## trigonal BaTiNb₂O₈ (P3̄m1), -3% axial strain in the [112̄0] direction
r2SCAN results
lowest zone-centre optic mode frequency (negative when imaginary): -29.12 cm-1
average high-frequency dielectric constant: 3.903
orientationally averaged refractive index in the long-wavelength limit: 1.976

## rhombohedral InScO₃ (R32)
PBEsol results
lowest zone-centre optic mode frequency (negative when imaginary): 155.5 cm-1
average high-frequency dielectric constant: 4.802
directionally averaged lattice thermal conductivity κL at room temperature: 9.429 W/m-K
κL (⊥ c, 300 K): 9.539 W/m-K
lattice contribution to the c-axis thermal conductivity at room temperature: 9.210 W/m-K
average lattice thermal conductivity of the isotopically pure crystal at room temperature: 9.434 W/m-K

## BaCu2GeS3Se (P1)
r2SCAN+D3(BJ) results
lowest zone-centre optic mode frequency (negative when imaginary): 24.81 cm-1

## Pd3Ag (Pm-3m), -2.25% biaxial strain in the (001) plane
EAM (force field) results
lowest zone-centre optic mode frequency (negative when imaginary): 118.2 cm-1

## YGaAl2N4 (P-42m)
PET-MAD-S 1.6 (machine-learned potential) results
lowest zone-centre optic mode frequency (negative when imaginary): 182.8 cm-1
directionally averaged lattice thermal conductivity κL at room temperature: 45.05 W/m-K
κL (⊥ c, 300 K): 47.11 W/m-K
lattice contribution to the c-axis thermal conductivity at room temperature: 40.92 W/m-K
average lattice thermal conductivity of the isotopically pure crystal at room temperature: 45.61 W/m-K

## trigonal ordered TiS₀.₅Se₀.₅Te (P3m1), using the Hf₂SSeTe₂ cell parameters
r2SCAN+D3(BJ) results
lowest zone-centre optic mode frequency (negative when imaginary): 10.87 cm-1

## CsKPdCl4 (Pmmm)
PBEsol results
lowest zone-centre optic mode frequency (negative when imaginary): 56.78 cm-1
average high-frequency dielectric constant: 2.765
orientationally averaged refractive index in the long-wavelength limit: 1.663

## LaNiO2 (P4/mmm)
PBEsol results
lowest zone-centre optic mode frequency (negative when imaginary): 108.3 cm-1

## cubic K₂CaMgF₆ (Fm3̄m)
PBEsol results
lowest zone-centre optic mode frequency (negative when imaginary): -62.00 cm-1
average high-frequency dielectric constant: 2.110
orientationally averaged refractive index in the long-wavelength limit: 1.453
ne − no: 0.000

## tetragonal Li₂ZnSiSe₄ (I4̄)
PBEsol results
lowest zone-centre optic mode frequency (negative when imaginary): 61.50 cm-1

## trigonal BaMgZn₂Ga₂ (P3̄m1)
PBEsol results
lowest zone-centre optic mode frequency (negative when imaginary): 62.43 cm-1
ρab (phonon-limited, 300 K): 24.98 μΩ-cm
phonon-limited electrical resistivity ρc at room temperature: 43.70 μΩ-cm
electron-phonon coupling parameter: 0.521
electron mean free path at room temperature: 6.096 nm

## orthorhombic AlGa₂NAs₂ (Imm2), +0.75% axial strain in the [100] direction
r2SCAN results
lowest zone-centre optic mode frequency (negative when imaginary): 73.70 cm-1

## tetragonal TiNbGa₆ (P4/mmm)
SevenNet-0 (machine-learned potential) results
lowest zone-centre optic mode frequency (negative when imaginary): 53.51 cm-1

## HfTiOS (P63mc)
HSE06 results
lowest zone-centre optic mode frequency (negative when imaginary): 73.14 cm-1

## Ba3Au2Zn2As4 (P-3m1), +1.5% uniaxial strain along [1-100]
r2SCAN results
lowest zone-centre optic mode frequency (negative when imaginary): 34.16 cm-1

## RuCu3Al4 (P4/mmm)
PBEsol results
lowest zone-centre optic mode frequency (negative when imaginary): 98.65 cm-1

## tetragonal In₂P₃N₅ (I4̄m2), at 2 gigapascals
r2SCAN results
lowest zone-centre optic mode frequency (negative when imaginary): -469.3 cm-1

## CdPt2Si2 (C2/m), on the lattice of MgPt2Si2
HSE06 results
lowest zone-centre optic mode frequency (negative when imaginary): 71.60 cm-1

## tetragonal lithium zinc germanate (I4̄2m)
SevenNet-l3i5 (machine-learned potential) results
lowest zone-centre optic mode frequency (negative when imaginary): 147.6 cm-1

## trigonal Hf₂ZrS₃Se₃ (P3m1), at 1 gigapascals
HSE06+D3 results
lowest zone-centre optic mode frequency (negative when imaginary): 17.62 cm-1

## tetragonal Mn₄AlC (I422)
SevenNet-l3i5 (machine-learned potential) results
lowest zone-centre optic mode frequency (negative when imaginary): -137.7 cm-1

## cubic BaSrCaMoO₆ (F4̄3m)
r2SCAN results
lowest zone-centre optic mode frequency (negative when imaginary): -152.8 cm-1
average high-frequency dielectric constant: 4.370
orientationally averaged refractive index in the long-wavelength limit: 2.091
ne − no: 0.000

## orthorhombic Ca₃SeC₃ (Cmmm), +1% axial strain in the [010] direction
vdW-DF-C09 results
lowest zone-centre optic mode frequency (negative when imaginary): 28.45 cm-1

## tetragonal Sc₂HfAu (P4/mmm), using the Sc₂HfCu cell parameters
PBEsol results
lowest zone-centre optic mode frequency (negative when imaginary): 86.34 cm-1